Computed values

r2SCAN+D3(BJ)-ATM run on LaAu2ZnGa2 (space group P-3m1) finished: cell volume (6 atoms) = 118.7 Å³